When monoclinic O₆ThTiZr in Cm, no. 8 (uniaxially strained by +1.6% along [100]) is calculated with r2SCAN (remark: doubtful: two programs disagree under PBEsol), the effective mass of electrons is 3.90 m₀.
When C10H9Cl4N3Pt in P21/m is calculated with r²SCAN+rVV10, the effective mass of electrons is 0.69 m₀.
We ran r²SCAN+rVV10 on rhombohedral CeCsPo₂ in R3̄m, no. 166 and found that its effective mass of electrons is 20.00 m₀.
When BaSr2AlO4F in I4/mcm is calculated with r²SCAN+D3(BJ)-ATM, the effective mass of electrons is 1.12 m₀.
When tetragonal AlCa₂LiO₄ in I4̄2m, no. 121 is calculated with r²SCAN+D3(BJ)-ATM, the effective mass of electrons is 0.46 m₀.
We ran r²SCAN+rVV10 on C22H18Br4O4 in C2/m and found that its effective mass of electrons is 0.93 m₀.
When CaLaFeVO6 in P1 is calculated with r²SCAN+U, the effective mass of electrons is 3.10 m₀.
We ran r²SCAN+rVV10 on rhombohedral GeKSb in R3m, no. 160 and found that its effective mass of electrons is 0.28 m₀.
We ran r2SCAN on rhombohedral BaF₆Se in R3̄m, no. 166 and found that its effective mass of electrons is 1.80 m₀.
We ran r²SCAN+rVV10 on monoclinic C₅H₂Br₂S₃ in P2₁/c, no. 14 and found that its effective mass of electrons is 2.30 m₀.
We ran r2SCAN on orthorhombic Al₂Ga₂InP₅ in C222, no. 21 and found that its effective mass of electrons is 0.37 m₀.
When 1T-Se₂Zr in P3̄m1, no. 164 is calculated with r²SCAN+rVV10, the effective mass of electrons is 0.56 m₀.
We ran r2SCAN on monoclinic Lu₂O₇Ti₂ in C2/m, no. 12 and found that its effective mass of electrons is 6.50 m₀.
When GaAl2As2Sb in I-4m2 is calculated with HLE17, the effective mass of electrons is 0.09 m₀.
When Cs4U3Si4O17 in Cm is calculated with r²SCAN+U, the effective mass of electrons is 4.70 m₀.
When orthorhombic CaCuLaSeTe₂ in Cmcm, no. 63 is calculated with r²SCAN+rVV10, the effective mass of electrons is 0.69 m₀.
When trigonal Cd₂MgS₆Zn₃ in P3m1, no. 156 is calculated with GLLB-SC, the effective mass of electrons is 0.20 m₀.
We ran vdW-DF-cx on trigonal BiCl₆In in P312, no. 149 and found that its effective mass of electrons is 0.98 m₀.
We ran optB88-vdW on monoclinic LuO₄Sb in C2/m, no. 12 and found that its effective mass of electrons is 0.51 m₀.
We ran r2SCAN on hexagonal GeNaNd₃S₇ in P6₃, no. 173 and found that its effective mass of electrons is 0.94 m₀.
We ran r2SCAN on orthorhombic perovskite O₃SrZr in Pnma, no. 62 and found that its effective mass of electrons is 0.81 m₀.
When cubic Br₆Cs₂GaV in Fm3̄m, no. 225 is calculated with r²SCAN+U+rVV10, the effective mass of electrons is 29.00 m₀.
We ran r²SCAN+rVV10 on orthorhombic GaO₃Rh in Cmc2₁, no. 36 and found that its effective mass of electrons is 3.70 m₀.
When MgRu2O6 in P42/mnm is calculated with r2SCAN, the effective mass of electrons is 0.99 m₀.